First-principles data

| formula | symmetry | case | functional | result |
|---|---|---|---|---|
| Gd2AlGe2 (gadolinium aluminum germanide) | C2/c, monoclinic | (20-1) surface, outermost layer Gd, subsurface Ge | r²SCAN | outward relaxation of surface Gd atoms relative to the slab center -0.18 angstrom |
| CsHO | Cmc21, orthorhombic | (001)-plane biaxial strain: -3% | MACE-MPA-0 (machine-learned potential) | strain-induced change in total energy 1.753 meV/atom; average in-plane stress (σxx + σyy)/2 (tensile > 0) -0.485 GPa |
| YRh3Sn2 intermetallic | P6/mmm, hexagonal | - | r²SCAN | EFG Vzz (Y) 2.48 ×10²¹ V/m²; η of the EFG at Y 0.00; EFG Vzz (Rh) 4.27 ×10²¹ V/m²; η of the EFG at Rh 0.04; EFG Vzz (Sn) -16.9 ×10²¹ V/m²; η of the EFG at Sn 0.00 |
| Ca3Au4Zn4 | Immm | - | r²SCAN | worst-axis ρ0λ 20.7 ×10⁻¹⁶ Ω m² |